DFT results

crystal, symmetry, system, functional, remark, result
Ba(PF6)F, P-1, "(01-1) surface, ending in F over F, F and P", r2SCAN, -, direction-averaged surface stress (tensile positive) 0.4 N/m
MgNiO3, R-3, at T = 300 K, r2SCAN+U, -, ω at 50% κph accumulation 112 cm-1; ω at 90% κph accumulation 275 cm-1
Y2Ni9Ga, Cmmm, -, r2SCAN, -, yttrium 4d occupation number per atom 2.2; occupied Y 4d band center relative to the Fermi level -2.77 eV; nickel 3d occupation number per atom 8.9; occupied Ni 3d band center relative to the Fermi level -1.89 eV; gallium 4s occupation number per atom 1.3; occupied Ga 4s band center relative to the Fermi level -7.51 eV
Ca2GaNbO6, C2/m, positive charge carriers (holes), r2SCAN + spin-orbit coupling, -, thermopower at 300 K for a doping level of 1e+18 cm⁻³ 636 uV/K; thermopower at 300 K for a doping level of 1e+19 cm⁻³ 438 uV/K; thermopower at 300 K for a doping level of 1e+20 cm⁻³ 244 uV/K; thermopower at 300 K for a doping level of 1e+21 cm⁻³ 85 uV/K
P-4m2 AlGaAs2(001) [zincblende (100)] on I-42d MgGeP2(001), -, -, r2SCAN+rVV10, not checked against measurements, band offset VBM(AlGaAs2) − VBM(MgGeP2) 0.38 eV; band offset CBM(AlGaAs2) − CBM(MgGeP2) 0.07 eV
ThV4O12, I41/acd, -, r2SCAN, -, effective mass of electrons 6.50 m_0
Pt3Si contact to c-BN (110), -, -, r2SCAN with HSE06 band edges, this method failed its lab check, n-SBH 2.72 eV; p-SBH 3.06 eV
RbPa2Br8, P-1, -, r2SCAN+rVV10, -, V/N 35.3 Å3/atom
C19H15ClN2O, P-1, -, HSE06, -, computed minimum direct band gap 3.02 eV; computed energy gap including spin-orbit interaction 3.02 eV
MgIr2Sn2, P-3m1, -, r2SCAN, -, energy above the lowest-energy combination of other phases 25 meV atom⁻¹
Hg2Cd9, P-6m2, -, r2SCAN+rVV10, -, net magnetic moment μ 0.00 μ_B/atom
ScSn, I4_1/amd, -, r2SCAN, -, principal EFG component Vzz at the Sc site 0.24 ×10²¹ V/m²; asymmetry parameter η of the Sc EFG tensor 0.00; absolute value of the nuclear quadrupole coupling constant of scandium 1.29 MHz; highest NQR transition frequency for Sc 0.277 MHz; principal EFG component Vzz at the Sn site 23.2 ×10²¹ V/m²; asymmetry parameter η of the Sn EFG tensor 0.00
Y4Hf3ZrBi4, C2/m, -, PBEsol, without LO-TO splitting, highest-frequency Γ mode without LO–TO splitting 199 cm-1
CuMg30FeO32, P4/mmm, -, r2SCAN+U, -, Pugh's ratio B/G 1.36; longitudinal speed of sound 9.35 km s⁻¹; transverse elastic wave velocity vt 5.69 km s⁻¹; mean sound speed 6.29 km s⁻¹; ΘD 890 K; minimum lattice thermal conductivity 2.6 W m⁻¹ K⁻¹
IrCoCu2Al6, P-3m1, "P-3m1 ordered phase, 33% dissimilar pairs", r2SCAN-L, doubtful: it includes the strain energy of another functional's geometry, ΔHf -0.50 eV per atom
NbSn2 on SiGe(001), -, -, r2SCAN with HSE06 band edges, this method failed its lab check, n-SBH 0.66 eV; p-SBH 0.37 eV
antiperovskite Ti3InN, -, (100) face, r2SCAN, "on the Ti2N side of (100), next to Ti", DFT-r2SCAN reaction barrier for H2 dissociation from the adsorbed molecular precursor 0.26 eV; r2SCAN energy of H2 fragments coadsorbed on neighboring sites -1.42 eV; H2 dissociation TS energy (r2SCAN) -0.11 eV
CaNiH3, Pm-3m, -, "r2SCAN, for the best-conducting or the mean polarisation", -, lowest plasmon energy for the electric field along the most conductive direction or averaged over directions 1.98 eV
Ag6Te2Se, C2/m, -, r2SCAN, has imaginary modes, maximum imaginary frequency in the phonon spectrum (given as negative) -22 cm-1
Nb5WC3N3, P3m1, -, PBEsol, -, density of states within about 0.4 eV of the Fermi energy 0.380 states/eV per atom
AgRhS2, P3m1, -, r2SCAN+rVV10, -, V/N 17.9 Å3/atom
SrCuScTeSe2, Cmcm, -, r2SCAN+rVV10, has imaginary modes, maximum imaginary frequency in the phonon spectrum (given as negative) -27 cm-1; phonon cut-off frequency ν_max 261 cm-1; highest Γ-point LO phonon wavenumber 261 cm-1
Gd2YIrAu2In3, Amm2, -, r2SCAN, -, density of states at the Fermi level with spin-orbit coupling 0.54 per eV per atom
Gd2Ni2O5, P2_1/m, -, r2SCAN+U, -, mass density 7.41 g/cm³; energy above the lowest-energy combination of other phases 65 meV atom⁻¹
Mg2SeS, P3m1, Se on S's site, r2SCAN with HSE06 band edges, "Its formation energy is below zero at every Fermi level, so either the crystal takes up this defect in bulk, or a competing phase that would limit it isn't listed", (+1/0) defect level above the top of the valence band 0.33 eV; (+1/0) defect level below the bottom of the conduction band 3.53 eV
Sr5SnGe2, I4/mcm, -, r2SCAN, -, volume-specific absorption cross-section σ_abs/V of a small sphere in H₂O (400–700 nm) 14 μm²/μm³; volume-specific absorption cross-section σ_abs/V of a small sphere in H₂O (700–1350 nm) 3.4 μm²/μm³
AuBiS, P1, -, optB88-vdW, doubtful: the cell's symmetry or starting geometry may have kept it from a lower structure, ΔHf -0.03 eV per atom
Cs2Au2Se3S, Amm2, -, r2SCAN+SOC, doubtful: it includes the strain energy of another functional's geometry, ΔHf -0.74 eV per atom
Ba2Si(BF4)2F6, C2/m, -, r2SCAN, -, bulk modulus 51 GPa
SnNb4Se8, C2/m, -, r2SCAN+rVV10, -, real part ε1 of the complex permittivity for 633 nm light 16; imaginary permittivity ε″ at 633 nm 6.4
rock-salt CdO (100) on β-TeO3 (10-11), -, -, r2SCAN+rVV10, -, work of separation per unit area 1.35 J/m2; shortest interatomic distance across the interface 1.93 Å; dipole potential step across the interface -3.24 eV
Co4PtGa5, P4/mmm, -, r2SCAN + spin-orbit coupling, -, orbital contribution to the Pt magnetic moment with spins oriented along the a axis 0.013 μB